{"compound": "ordered MgIn2.5Ga0.5", "space_group": "Cmcm", "method": "r2SCAN", "states at the Fermi level per eV per atom of its element (In 5s)": 0.15, "states at the Fermi level per eV per atom of its element (In 5p)": 0.34, "states at the Fermi level per eV per atom of its element (Ga 4s)": 0.085, "states at the Fermi level per eV per atom of its element (Ga 4p)": 0.39}
{"compound": "Sc2Ga3Sn3", "space_group": "Pmmm", "method": "r2SCAN", "bulk modulus [GPa]": 72}
{"compound": "VRh2Pt6", "space_group": "C2/m", "method": "r2SCAN+SOC", "magnetic anisotropy energy [meV per magnetic atom]": 0.094, "spin magnetisation [T]": 0.11}
{"compound": "Mn2Co", "space_group": "C2/m", "method": "r2SCAN", "bulk modulus [GPa]": 115}
{"compound": "SrBi2O6", "space_group": "P-31m", "method": "r2SCAN", "highest polar longitudinal frequency [cm-1]": 583}
{"compound": "PrGdCu2O2Se2", "space_group": "P4mm", "method": "r2SCAN", "remark": "4f levels left out", "energy above hull [meV/atom]": 3, "density [g/cm³]": 7.39, "net moment without the 4f moments of Pr [μB per formula unit]": 0.00}
{"compound": "TaMn3Rh4", "space_group": "P4/mmm", "method": "r2SCAN", "plasma frequency [eV]": 2.72, "rms Fermi velocity [×10⁵ m/s]": 4.52, "resistivity times mean free path [×10⁻¹⁶ Ω m²]": 32.1, "lowest plasma frequency [eV]": 2.03, "highest plasma frequency [eV]": 3.01, "resistivity times mean free path along best axis [×10⁻¹⁶ Ω m²]": 26.9}
{"compound": "Ta5Ni", "space_group": "C2/m", "method": "PET-OMat-S (machine-learned potential)", "shear modulus (Hill average) [GPa]": 56.54, "Young's modulus (Hill average) [GPa]": 154.8, "energy relative to the P4/mmm structure [meV/atom]": -2.25, "Poisson's ratio (Hill average)": 0.369, "longitudinal speed of sound in a polycrystal [km/s]": 4.183, "transverse speed of sound in a polycrystal [km/s]": 1.905}
{"compound": "L21 Co2FeAl", "method": "r2SCAN", "highest phonon frequency [cm-1]": 380, "mean phonon frequency [cm-1]": 256, "Debye temperature of the mean phonon frequency [K]": 492, "widest phonon gap [cm-1]": 67, "zero point energy [meV/atom]": 47.6, "isochoric specific heat at 298 K [J/(g K)]": 0.435}
{"compound": "AgScS2", "space_group": "R3m", "method": "r2SCAN", "density [g/cm³]": 4.32, "energy above competing phases [meV/atom]": -8, "cohesive energy [eV/atom]": 4.62}
{"compound": "Mg2Rh2Ge", "space_group": "Immm", "method": "r2SCAN", "plasma frequency [eV]": 5.81, "rms Fermi velocity [×10⁵ m/s]": 7.30, "resistivity times mean free path [×10⁻¹⁶ Ω m²]": 11.3, "lowest plasma frequency [eV]": 4.54, "highest plasma frequency [eV]": 7.59, "resistivity times mean free path along best axis [×10⁻¹⁶ Ω m²]": 7.37}
{"compound": "Sc2FeIr5B2", "space_group": "P4/mbm", "method": "r2SCAN", "formation energy [eV/atom]": -0.81}
{"compound": "PdSiSe3", "space_group": "C2/m", "system": "T/K = 300", "method": "r2SCAN+rVV10", "median speed (heat carriers along the worst direction) [km/s]": 0.89, "median lifetime (heat carriers along the worst direction) [ps]": 28}
{"compound": "LaMg2Ni", "space_group": "Cmcm", "method": "r2SCAN", "remark": "without LO-TO splitting", "highest zone-center phonon [cm-1]": 263}
{"compound": "CaCo2Si2", "space_group": "I4/mmm", "method": "r2SCAN", "shear modulus [GPa]": 90.4, "Young's modulus [GPa]": 217, "Poisson ratio": 0.20, "density [g/cm³]": 4.81, "hydrostatic bulk modulus [GPa]": 117, "universal anisotropy index": 0.25}
{"compound": "SrCu2Si", "space_group": "Cmcm", "method": "r2SCAN", "field gradient Vzz (Sr) [×10²¹ V/m²]": -2.77, "field gradient's asymmetry (Sr)": 0.26, "quadrupole coupling size (Sr) [MHz]": 20.4, "highest NQR line (Sr) [MHz]": 3.38, "field gradient Vzz (Si) [×10²¹ V/m²]": 0.61, "field gradient's asymmetry (Si)": 0.40}